Calculated properties

Crystal & Symmetry & Functional & net spin magnetization [T] \\
\hline
Sc2TiCo3 & Cmmm & r²SCAN+SOC & 0.17 \\
Ti$_{4}$MoCo$_{5}$ & P4/mmm, tetragonal & r²SCAN+SOC & 0.54 \\